## CuScHfS4 (space group Imma)
r²SCAN+SOC results
Eg (r2SCAN+SOC): 0.18 eV

## LiSeF5 (space group Cc)
r2SCAN results
energy above the ground-state hull: 14 meV/atom
atomization energy per atom: 3.39 eV atom⁻¹
calculated density: 3.06 g/cm³

## YPS (space group Pnma)
HSE06 results
largest eigenvalue of the κl tensor at room temperature (HSE06 + BTE): 9.38 W/(m·K)

## ScGa7N8 (space group Cm), V on Sc's site
HSE06 results
remark: further charges may be stable
FWHM at room temperature of the luminescence from hole capture by a centre of charge 0: 0.58 eV

## spinel magnesium indium sulfide
r2SCAN results
electron DOS effective mass: 0.84 m_e
conduction band effective density of states Nc at room temperature: 1.9e+19 cm⁻³
energy distance from the lowest conduction band to the next: 0.00 eV
valence-band hole effective mass: 1.9 m_e
density-of-states mass md* for holes: 6.4 m_e
effective density of states at the valence band edge at room temperature: 4.1e+20 cm⁻³

## sodalite (Na4Al3Si3O12Cl)
r2SCAN results
centroid of the Na-projected phonon DOS: 178 cm^-1
centroid of the Al-projected phonon DOS: 497 cm^-1
centroid of the Si-projected phonon DOS: 603 cm^-1
centroid of the O-projected phonon DOS: 513 cm^-1
centroid of the Cl-projected phonon DOS: 122 cm^-1

## BaPtNpO6 (space group P312)
r2SCAN results
average QTAIM charge of Ba: 1.70 e
average QTAIM charge of Pt: 1.61 e
average QTAIM charge of Np: 2.76 e
average QTAIM charge of O: -1.01 e

## ordered Na0.5Li0.5Br0.5Cl0.5 (space group P63mc)
r²SCAN+rVV10 results
sodium electric field gradient (Vzz): 0.41 ×10²¹ V/m²
η of the EFG at Na: 0.00
absolute value of the nuclear quadrupole coupling constant of sodium: 1.04 MHz
highest nuclear quadrupole resonance frequency of sodium: 0.520 MHz
lithium electric field gradient (Vzz): -0.106 ×10²¹ V/m²
η of the EFG at Li: 0.00

## La3TeO6Cl3 (space group P63/m)
r2SCAN results
calculated lowest direct bandgap: 3.55 eV
calculated electronic band gap Eg with SOC included: 3.46 eV

## LaCo2Al2B (space group P4/mmm)
r2SCAN results
intraband plasma frequency: 3.40 eV
square root of the mean-square Fermi velocity: 4.05 ×10⁵ m/s
product of resistivity and mean free path: 18.7 ×10⁻¹⁶ Ω m²
ħω_p,min: 3.02 eV
largest principal value of ωp: 3.58 eV
best-axis ρλ: 17.5 ×10⁻¹⁶ Ω m²

## monoclinic hafnium oxide, Li-Ba pair (Li_i–Ba_Hf)
HSE06 results
E_bind (isolated defects minus complex) for Fermi energy at mid-gap: 0.72 eV

## Cu2CdO4 (space group I41/a), temperature: 300 K
r2SCAN results
frequency at 50% cumulative lattice thermal conductivity: 63 cm^-1
frequency at 90% cumulative lattice thermal conductivity: 168 cm^-1

## CaAl2Si2-type BaCd2As2 (space group P-3m1), Li on Cd's site, in the growth that favours it most
r²SCAN+rVV10 with HSE06 band edges results
energy of defect formation with the Fermi level at the gap centre: -0.13 eV

## MnCo5Ni2 (space group I4/mmm)
PBEsol results
formation energy per atom: 0.02 eV atom⁻¹

## Nb4CoP (space group P4/mcc)
r2SCAN results
remark: without LO-TO splitting
top zone-centre optical mode: 349 cm^-1

## BiInS3 (space group Ama2)
r²SCAN and r²SCAN+rVV10 results
low-frequency dielectric constant: 21.4

## Ruddlesden–Popper NaPrTiO4
r2SCAN results
one-dimensional r.m.s. amplitude of vibration of sodium atoms at 0 K: 0.075 Å
one-dimensional r.m.s. amplitude of vibration of praseodymium atoms at 0 K: 0.032 Å
one-dimensional r.m.s. amplitude of vibration of titanium atoms at 0 K: 0.038 Å
one-dimensional r.m.s. amplitude of vibration of oxygen atoms at 0 K: 0.061 Å

## Pd5InAs (space group P4/mmm)
r²SCAN+SOC results
remark: The undoped crystal's own electrons and holes change the coefficient by 10 μV/K or more up to 10²⁰ per cm³ at 300 K, up to 10²¹ at 600 K and up to 10²¹ at 900 K, and the second set's often at heavier doping and lower temperature too. Those values, of which some even have their sign reversed, hang on the overlap, and on giving electrons and holes the same relaxation time. r2SCAN can close a real gap
electrical conductivity per relaxation time σ/τ of the undoped material at room temperature: 220 ×10¹⁸ per Ω m s
electrical conductivity per relaxation time σ/τ of the undoped material at 600 K: 220 ×10¹⁸ per Ω m s
electrical conductivity per relaxation time σ/τ of the undoped material at 900 K: 230 ×10¹⁸ per Ω m s

## Ir2CuAl (space group Fm-3m)
LDA results
calculated band gap: 0.00 eV

## PbCrPa2O8 (space group Cmmm)
r2SCAN results
electron DOS effective mass: 1.9 m_e
conduction band effective density of states Nc at room temperature: 6.5e+19 cm⁻³
energy offset of the next same-spin conduction band: 0.00 eV
valence-band hole effective mass: 1.1 m_e
density-of-states mass md* for holes: 1.3 m_e
effective density of states at the valence band edge at room temperature: 3.6e+19 cm⁻³

## Bi3In5S12 (space group C2/m), F on S's site, site 4i at 0.19 0 0.35, in the growth that favours it most
r²SCAN with HSE06 band edges results
energy of defect formation with the Fermi level at the gap centre: -0.16 eV

## AlW8 (space group I4/mmm)
MACE-MPA-0 (machine-learned potential) results
V/N: 15.9 A^3/atom

## Hf4VS8Se2 (space group Cm), sheet, 2 ML
r²SCAN+D3(BJ) results
calculated band gap: 0.22 eV

## CaYO2Cl (space group C2/m), (010) surface plane, 7.9 Å thin film
r2SCAN results
surface ionization energy: 5.40 eV

## Y6SbO12 (space group R-3)
r2SCAN results
centroid of the Y-projected phonon DOS: 172 cm^-1
centroid of the Sb-projected phonon DOS: 236 cm^-1
centroid of the O-projected phonon DOS: 400 cm^-1

## Ni4CuGe (space group C2/m)
r2SCAN results
Ni-3d N(EF) per eV per Ni atom: 0.93
Cu-3d N(EF) per eV per Cu atom: 0.17
Ge-4s N(EF) per eV per Ge atom: 0.094
Ge-4p N(EF) per eV per Ge atom: 0.22

## diindium pentatelluride(I), electrons
r²SCAN+SOC results
remark: The undoped crystal's own electrons and holes change the coefficient by 10 μV/K or more up to 10¹⁸ per cm³ at 900 K, and the second set's often at heavier doping and lower temperature too. Those values hang on the gap, and on giving electrons and holes the same relaxation time. r2SCAN usually makes a gap too narrow. HSE06 gives these bands a gap of 1.22 eV
thermopower at 600 K for a doping level of 1e+18 cm⁻³: -528 μV K⁻¹
thermopower at 600 K for a doping level of 1e+19 cm⁻³: -333 μV K⁻¹
thermopower at 600 K for a doping level of 1e+20 cm⁻³: -158 μV K⁻¹

## Be2PN3 (space group Cmc21), temperature: 300
Boltzmann equation in r²SCAN results
Tr(κL)/3 (r2SCAN, T = 300 K): 115.1 W/(m·K)
lowest directional κL at room temperature (r2SCAN, phonon BTE): 97.76 W/(m·K)
ratio of largest to smallest principal lattice thermal conductivity at room temperature from the phonon Boltzmann equation at the r²SCAN level: 1.40
average phonon linewidth-to-frequency ratio at room temperature from the Boltzmann transport equation with r2SCAN: 0.20 %
r2SCAN BTE coherent share of κ_lat at room temperature: 0.18 %

## CaIr4P3 (space group P4/mmm)
r2SCAN results
Im ε_inter at ħω = 3 eV: 16
Im ε_inter at ħω = 5 eV: 11

## Li5TaO5 (space group C2/m), holes
HSE06+SOC results
thermopower at room temperature for a doping level of 1e+18 cm⁻³: 728 μV K⁻¹
thermopower at room temperature for a doping level of 1e+19 cm⁻³: 530 μV K⁻¹
thermopower at room temperature for a doping level of 1e+20 cm⁻³: 333 μV K⁻¹
thermopower at room temperature for a doping level of 1e+21 cm⁻³: 150 μV K⁻¹

## Li4Mn3SnO8 (space group C2/m)
HSE06 results
magnitude of the largest Mn magnetic moment within atomic spheres: 4.21 Bohr magnetons
magnitude of the largest O magnetic moment within atomic spheres: 0.12 Bohr magnetons

## Al2O3 (alumina) (space group Pbca)
HSE06 results
calculated band gap: 7.67 eV
observed: Al2O3 (α (corundum), R-3c): band gap 9.0 eV (approximate value)